DFT results

- Cu3NiS4 (space group I-42m): DFT (r2SCAN) distance to the convex hull 21 meV per atom, atomisation energy per atom 3.84 eV atom⁻¹, electronic density of states at the Fermi level N(E_F) 0.73 per eV per atom, bare Sommerfeld coefficient 13.76 mJ/(mol K²), density 4.59 g/cm^3
- Co₂Ga₈Mn (space group Cmmm): DFT (r2SCAN) distance to the convex hull 38 meV per atom, atomisation energy per atom 3.37 eV atom⁻¹, electronic density of states at the Fermi level N(E_F) 0.34 per eV per atom, bare Sommerfeld coefficient 8.8 mJ/(mol K²), density 6.81 g/cm^3
- FeO₇P₂ (space group P2₁/m): r2SCAN+U distance to the convex hull 105 meV per atom, electronic density of states at the Fermi level N(E_F) 0.37 per eV per atom, bare Sommerfeld coefficient 8.8 mJ/(mol K²), density 2.71 g/cm^3
- IrSn₂Y₆ (space group P6̄2m): DFT (r2SCAN) distance to the convex hull 46 meV per atom, atomisation energy per atom 5.00 eV atom⁻¹, electronic density of states at the Fermi level N(E_F) 0.76 per eV per atom, bare Sommerfeld coefficient 16.11 mJ/(mol K²), density 6.42 g/cm^3, formation energy with SOC -0.734 eV atom⁻¹
- Au₂CuLi (space group P4/mmm): DFT (r2SCAN) distance to the convex hull 0.0 meV per atom, atomisation energy per atom 3.40 eV atom⁻¹, electronic density of states at the Fermi level N(E_F) 0.25 per eV per atom, bare Sommerfeld coefficient 2.32 mJ/(mol K²), density 13.29 g/cm^3, formation energy with SOC -0.328 eV atom⁻¹
- N₄NbTi₃ (space group Pm3̄m): DFT (r2SCAN) isobaric heat capacity at room temperature 157.6 J/(mol K), specific heat capacity at room temperature 0.538 kJ/(kg K), C_el 2.4 J/(mol K)
- CaY2Rh9 (space group R-3m): DFT (r2SCAN) distance to the convex hull 14 meV per atom, atomisation energy per atom 5.44 eV atom⁻¹, electronic density of states at the Fermi level N(E_F) 0.98 per eV per atom, bare Sommerfeld coefficient 27.6 mJ/(mol K²), density 9.23 g/cm^3
- AgSiTe₂ (space group P1̄): PET-MAD, harmonic, at constant volume, on a structure that the potential relaxed and DFT didn't lattice specific heat C_v at 298 K (harmonic phonons, ML potential) 93.6 J/(mol K)
- PdP2O6 (space group Pmna): DFT (r2SCAN) isochoric heat capacity C_V at T = 50 K 22.5 J/(mol K), isochoric heat capacity C_V at T = 100 K 53.1 J/(mol K), isochoric heat capacity C_V at T = 200 K 104.4 J/(mol K), isochoric heat capacity C_V at T = 298 K 138.6 J/(mol K), isochoric heat capacity C_V at T = 600 K 189.9 J/(mol K), isochoric heat capacity C_V at T = 1000 K 209.7 J/(mol K)
- HfN₂SiTi₄ (space group P6̄m2): PBEsol+DMFT Sommerfeld coefficient 13.264 mJ/(mol K²)
- amorphous Ge58Si42 oxide: r2SCAN+rVV10 (remark: a learned potential made the glass) lattice vibrational entropy at room temperature 2.07 k_B per atom, ZPE 89.9 meV per atom
- Sc2Hf3TaN6 (space group C2/m): DFT (r2SCAN) distance to the convex hull 59 meV per atom, atomisation energy per atom 7.23 eV atom⁻¹, electronic density of states at the Fermi level N(E_F) 0.25 per eV per atom, bare Sommerfeld coefficient 7.1 mJ/(mol K²), density 10.93 g/cm^3, formation energy with SOC -1.902 eV atom⁻¹